First-principles data

We ran r2SCAN on hexagonal Ag-In compound Ag<sub>10</sub>In<sub>3</sub> [No. 176] and found that its plasma frequency is 6.45 eV, its root-mean-square Fermi velocity is 10.2 ×10⁵ m/s, its figure of merit ρ<sub>0λ</sub> is 12.7 ×10⁻¹⁶ Ω m², its lowest free-carrier plasma energy is 5.78 eV, its maximum plasma frequency is 7.63 eV and its ρλ product along the best axis is 9.30 ×10⁻¹⁶ Ω m².
We ran r2SCAN on monoclinic C<sub>3</sub>P<sub>3</sub>Ti<sub>4</sub>W<sub>2</sub> [No. 15] and found that its plasma frequency is 2.99 eV, its root-mean-square Fermi velocity is 3.67 ×10⁵ m/s, its figure of merit ρ<sub>0λ</sub> is 22.0 ×10⁻¹⁶ Ω m², its lowest free-carrier plasma energy is 2.73 eV, its maximum plasma frequency is 3.17 eV and its ρλ product along the best axis is 19.8 ×10⁻¹⁶ Ω m².
When CsCl-type CoHf is calculated with r2SCAN, the plasma frequency is 4.70 eV, the root-mean-square Fermi velocity is 5.97 ×10⁵ m/s, the figure of merit ρ<sub>0λ</sub> is 13.6 ×10⁻¹⁶ Ω m² and the current spin polarization is 65 %.
We ran r2SCAN on monoclinic Ge<sub>3</sub>Se<sub>4</sub> [No. 12] and found that its plasma frequency is 3.26 eV, its root-mean-square Fermi velocity is 5.36 ×10⁵ m/s, its figure of merit ρ<sub>0λ</sub> is 26.0 ×10⁻¹⁶ Ω m², its lowest free-carrier plasma energy is 3.01 eV, its maximum plasma frequency is 3.59 eV and its ρλ product along the best axis is 22.4 ×10⁻¹⁶ Ω m².
We ran r2SCAN on tetragonal lanthanum rhodium gallium antimonide (La<sub>2</sub>Rh<sub>4</sub>GaSb<sub>3</sub>) [No. 115] and found that its plasma frequency is 3.40 eV, its root-mean-square Fermi velocity is 4.02 ×10⁵ m/s, its figure of merit ρ<sub>0λ</sub> is 18.2 ×10⁻¹⁶ Ω m², its lowest free-carrier plasma energy is 2.08 eV, its maximum plasma frequency is 3.90 eV and its ρλ product along the best axis is 13.9 ×10⁻¹⁶ Ω m².
When orthorhombic lanthanum indium selenide (La<sub>5</sub>In<sub>2</sub>Se<sub>2</sub>) [No. 64] is calculated with r2SCAN+rVV10, the plasma frequency is 1.87 eV, the root-mean-square Fermi velocity is 2.20 ×10⁵ m/s, the figure of merit ρ<sub>0λ</sub> is 33.8 ×10⁻¹⁶ Ω m², the lowest free-carrier plasma energy is 1.76 eV, the maximum plasma frequency is 2.01 eV and the ρλ product along the best axis is 29.9 ×10⁻¹⁶ Ω m².
We ran r2SCAN on RuPd4Pt5 [P4/mmm] and found that its plasma frequency is 5.33 eV, its root-mean-square Fermi velocity is 3.28 ×10⁵ m/s, its figure of merit ρ<sub>0λ</sub> is 6.74 ×10⁻¹⁶ Ω m², its lowest free-carrier plasma energy is 3.79 eV, its maximum plasma frequency is 5.95 eV and its ρλ product along the best axis is 5.32 ×10⁻¹⁶ Ω m².
When orthorhombic palladium silicide (Pd<sub>6</sub>Si) [No. 63] is calculated with r2SCAN, the plasma frequency is 3.51 eV, the root-mean-square Fermi velocity is 4.01 ×10⁵ m/s, the figure of merit ρ<sub>0λ</sub> is 16.8 ×10⁻¹⁶ Ω m², the lowest free-carrier plasma energy is 3.05 eV, the maximum plasma frequency is 3.99 eV and the ρλ product along the best axis is 12.9 ×10⁻¹⁶ Ω m².